First-principles data

Mg16PdAl12 (space group Cm)
functional: r²SCAN
E_hull: 21 meV atom⁻¹
cohesive energy Ec: 2.65 eV atom⁻¹
DOS at EF: 0.32 per eV per atom
band value of the electronic specific heat coefficient: 22.0 mJ/(mol K²)
density ρ: 2.43 g/cm³